Pb3 Se2 Sn2 Te3 [R3m] (-0.8% uniaxial strain along [1-100]) was studied in PBEsol0, where its calculated smallest direct gap equals 0.938 eV.